Computed values

Sr2CoRuO6 (C2/m, No. 12) / r²SCAN+U / single-crystal elastic constant C11 237 GPa / single-crystal elastic constant C12 118 GPa / single-crystal elastic constant C13 95.2 GPa / single-crystal elastic constant C22 243 GPa / single-crystal elastic constant C23 122 GPa / single-crystal elastic constant C33 334 GPa
NH4La(C2O4)2 (P21/c, No. 14) / r²SCAN+rVV10 / single-crystal elastic constant C44 39.9 GPa / single-crystal elastic constant C55 18.3 GPa / single-crystal elastic constant C66 13.5 GPa / single-crystal elastic constant C15 5.0 GPa / single-crystal elastic constant C25 2.4 GPa / single-crystal elastic constant C35 15.7 GPa
YIn3S6 (P21/m, No. 11) / DFT (r2SCAN) / single-crystal elastic constant C11 125 GPa / single-crystal elastic constant C12 56.6 GPa / single-crystal elastic constant C13 51.8 GPa / single-crystal elastic constant C22 136 GPa / single-crystal elastic constant C23 37.1 GPa / single-crystal elastic constant C33 98.8 GPa
Pd2AgAl8 (C2/m, No. 12) / DFT (r2SCAN) / single-crystal elastic constant C11 200 GPa / single-crystal elastic constant C12 79.8 GPa / single-crystal elastic constant C13 72.8 GPa / single-crystal elastic constant C22 153 GPa / single-crystal elastic constant C23 77.2 GPa / single-crystal elastic constant C33 204 GPa
VNi12Ge3 (P4/mmm, No. 123) / DFT (r2SCAN) / single-crystal elastic constant C11 325 GPa / single-crystal elastic constant C12 166 GPa / single-crystal elastic constant C13 171 GPa / single-crystal elastic constant C33 314 GPa / single-crystal elastic constant C44 123 GPa / single-crystal elastic constant C66 127 GPa
C18H48Ge4Si (R3, No. 146) / r²SCAN+rVV10 / single-crystal elastic constant C15 0.6 GPa
CoMn4O8 (C2/m) / r²SCAN+U / single-crystal elastic constant C11 290 GPa / single-crystal elastic constant C12 86.7 GPa / single-crystal elastic constant C13 44.4 GPa / single-crystal elastic constant C22 326 GPa / single-crystal elastic constant C23 62.7 GPa / single-crystal elastic constant C33 116 GPa
LaMnGeO5 (P-1) / r²SCAN+U / single-crystal elastic constant C11 197 GPa / single-crystal elastic constant C12 99.2 GPa / single-crystal elastic constant C13 79.1 GPa / single-crystal elastic constant C22 210 GPa / single-crystal elastic constant C23 72.3 GPa / single-crystal elastic constant C33 228 GPa
Pt12AlSn3 (P4/mmm, No. 123) / DFT (r2SCAN) / single-crystal elastic constant C11 310 GPa / single-crystal elastic constant C12 188 GPa / single-crystal elastic constant C13 186 GPa / single-crystal elastic constant C33 307 GPa / single-crystal elastic constant C44 82.9 GPa / single-crystal elastic constant C66 86.9 GPa
Eu2(C4O4)2(C2O4)·4H2O (P21/c, No. 14) / r²SCAN+rVV10 / single-crystal elastic constant C46 -3.9 GPa
CeIrSi3 (I4mm, No. 107) / DFT (r2SCAN) / single-crystal elastic constant C11 222 GPa / single-crystal elastic constant C12 70.0 GPa / single-crystal elastic constant C13 84.2 GPa / single-crystal elastic constant C33 244 GPa / single-crystal elastic constant C44 68.7 GPa / single-crystal elastic constant C66 68.8 GPa
UCr4C4 (I4/m, No. 87) / DFT (r2SCAN) / single-crystal elastic constant C16 -14.0 GPa
LaAuSnS (R-3m, No. 166) / r²SCAN+rVV10 / single-crystal elastic constant C11 101 GPa / single-crystal elastic constant C12 82.2 GPa / single-crystal elastic constant C13 37.3 GPa / single-crystal elastic constant C33 104 GPa / single-crystal elastic constant C14 -0.1 GPa
Ca2La4Sb3N2 (I4/mmm) / r²SCAN+rVV10 / single-crystal elastic constant C11 108 GPa / single-crystal elastic constant C12 45.5 GPa / single-crystal elastic constant C13 33.6 GPa / single-crystal elastic constant C33 113 GPa / single-crystal elastic constant C44 26.0 GPa / single-crystal elastic constant C66 38.2 GPa
Al2Te3 (Cc, No. 9) / r²SCAN+rVV10 and r²SCAN / single-crystal elastic constant C46 -6.9 GPa
Ag6AuBi (P-6m2) / DFT (r2SCAN) / single-crystal elastic constant C11 120 GPa / single-crystal elastic constant C12 81.4 GPa / single-crystal elastic constant C13 73.1 GPa / single-crystal elastic constant C33 143 GPa / single-crystal elastic constant C44 21.6 GPa